DFT results

According to r2SCAN, Bi₂PrO₄Cl in P4/mmm has a vibrational entropy (50 K) of 26.4 J/(mol K), a vibrational entropy (100 K) of 76.0 J/(mol K), a vibrational entropy (200 K) of 160.8 J/(mol K), a vibrational entropy (298 K) of 225.6 J/(mol K), a vibrational entropy (600 K) of 353.6 J/(mol K) and a vibrational entropy (1000 K) of 452.8 J/(mol K).

According to r²SCAN+U, AgNiRuF6 in P-31c has a vibrational entropy (50 K) of 28.8 J/(mol K), a vibrational entropy (100 K) of 78.3 J/(mol K), a vibrational entropy (200 K) of 171.0 J/(mol K), a vibrational entropy (298 K) of 242.1 J/(mol K), a vibrational entropy (600 K) of 386.1 J/(mol K) and a vibrational entropy (1000 K) of 497.7 J/(mol K).

According to r2SCAN, Li₆O₅PBr in F4̄3m has a vibrational entropy (50 K) of 14 J/(mol K), a vibrational entropy (100 K) of 56 J/(mol K), a vibrational entropy (200 K) of 146 J/(mol K), a vibrational entropy (298 K) of 228 J/(mol K), a vibrational entropy (600 K) of 412 J/(mol K) and a vibrational entropy (1000 K) of 567 J/(mol K).

According to r2SCAN, weberite-type TaHo₃O₇ has a vibrational entropy (50 K) of 22 J/(mol K), a vibrational entropy (100 K) of 70 J/(mol K), a vibrational entropy (200 K) of 167 J/(mol K), a vibrational entropy (298 K) of 245 J/(mol K), a vibrational entropy (600 K) of 414 J/(mol K) and a vibrational entropy (1000 K) of 548 J/(mol K).